Calculated properties

With r2SCAN+U+rVV10, we obtain for CrVO2Cl2 [#25] a spin splitting between the valence band edges of 0.05 eV and an energy of the other spin channel's band edge above the conduction band minimum of 0.04 eV.

With r2SCAN+U, we obtain for CrSnGeO6 [P42nm] a spin splitting between the valence band edges of 0.22 eV and an energy of the other spin channel's band edge above the conduction band minimum of 1.87 eV.

Calculations on Cd2AuPuO6 [C2/m] with r2SCAN+U yield a spin splitting between the valence band edges of 0.63 eV and an energy of the other spin channel's band edge above the conduction band minimum of 0.58 eV.

Calculations on Li4TiF7 [#44] with r2SCAN+U yield a spin splitting between the valence band edges of 4.39 eV and an energy of the other spin channel's band edge above the conduction band minimum of 0.68 eV.